SrHOBr (#186) | SevenNet-l3i5 (machine-learned potential) | volume: 20.8 Å³/atom
Nb-Ni compound NbNi2 (#71) | SOGGA | lowest optical phonon at the zone centre (negative if imaginary): 172.2 cm⁻¹
MoRe2Te4 (P1) | r2SCAN+rVV10 | formation energy: -0.22 eV/atom
copper zinc tungsten oxide CuZnW2O8 (#1), start: r²SCAN | G₀W₀@r2SCAN | band gap by G0W0 from r2SCAN: 2.56 eV | least direct gap within one spin by G0W0 from r2SCAN: 2.65 eV | splitting of the conduction edge between the spins by G0W0 from r2SCAN: 0.00 eV | splitting of the valence edge between the spins by G0W0 from r2SCAN: 0.00 eV
Ti-Co-Ni-Al compound Ti4CoNiAl5 (#6) | EAM (force field) (remark: doubtful: it relaxed to a cell whose proportions differ from the given one's by over 8%) | volume: 16.6 Å³/atom
Sr2TaN3 (Cmc21), electrons | r2SCAN + SOC | highest power factor over relaxation time (with a coefficient of at least 100 microvolt per K, 300 K): 3.0 ×10¹⁰ W/(m K² s) | highest power factor over relaxation time (with a coefficient of at least 100 microvolt per K, 600 K): 13 ×10¹⁰ W/(m K² s)
LaZnNb2O7Cl (#123) | r²SCAN | mean electron effective mass: 0.54 m_e
SrSe2 (I4/mcm) | r2SCAN+rVV10 | volume: 27.3 Å³/atom